hcp Hf [P63/mmc]
functional: DFT-PBEsol
cell volume V (2 atoms): 43.09 Å³

SrAg5 [F-43m]
functional: HISS
cell volume V (24 atoms): 518.4 Å³

tetragonal SnPbO2 [I-4m2]
functional: rVV10
cell volume: 631.7 Å³
number of formula units Z: 8

cubic cobalt antimony sulfide [P2_13]
functional: r2SCAN+rVV10
unit cell volume: 196.1 Å³
number of atoms in the cell: 12
volume per atom: 16.34 Å³

monoclinic In2Cd2Te5 [C2]
functional: r2SCAN+rVV10
cell volume V (36 atoms): 1261 Å³
volume per atom: 35.03 Å³

rhombohedral YKSSe [R3m]
functional: DFT-PBEsol
conventional cell volume (hexagonal axes, 12 atoms): 317.3 Å³

orthorhombic IrRu3 [Pmm2]
functional: DFT-PBEsol
conventional cell volume: 53.93 Å³
number of atoms in the cell: 4

orthorhombic Zn6Mg2Cs2AsP5 [Fmm2]
functional: SevenNet-l3i5 (machine-learned potential)
cell volume V: 1494 Å³
number of formula units Z: 4

hexagonal tungsten disilicide [P6/mmm]
functional: MACE-MPA-0 (machine-learned potential)
cell volume (Z = 1): 41.30 Å³
volume per atom: 13.77 Å³

hexagonal NiLa6Ge2 [P-62m]
functional: DFT (r2SCAN)
unit cell volume (Z = 1): 254.1 Å³

Ti3Pt [Pm-3n]
functional: DFT (LDA)
unit-cell volume: 120.0 Å³
number of atoms in the cell: 8

orthorhombic Al2In2As3Sb [Fmm2]
functional: DFT-PBEsol
unit cell volume (32 atoms): 860.5 Å³
volume per atom: 26.89 Å³

TlOCN [Ima2]
functional: DFT (r2SCAN)
unit cell volume: 283.7 Å³
number of formula units Z: 4

orthorhombic RuCo5Ge2Si [Amm2]
functional: HISS
conventional cell volume: 232.3 Å³
number of atoms in the cell: 18

fluorite-type magnesium fluoride
functional: DFT (r2SCAN)
unit cell volume (Z = 4): 119.3 Å³

hcp ruthenium [P6_3/mmc]
functional: PET-OMat-S (machine-learned potential)
volume of the unit cell: 27.54 Å³
number of atoms in the cell: 2
volume per atom: 13.77 Å³